compound & symmetry & method & result \\
\hline
ZrFeCl$_{6}$ & P-31c & r2SCAN+rVV10 & unit cell volume (Z = 2) 391.7 Å³ \\
GaIn$_{2}$La$_{6}$Ge & F222 & r2SCAN & unit cell volume 1208 Å³; number of formula units Z 4 \\